Calculated properties

1. Ca3Cr2Ti3O12 (Ia-3d), absolute temperature 600 K: r2SCAN+U frequency at which the normalised accumulated lattice thermal conductivity for 100 nm crystallites reaches 50% 69 cm-1, frequency at which the normalised accumulated lattice thermal conductivity for 100 nm crystallites reaches 90% 226 cm-1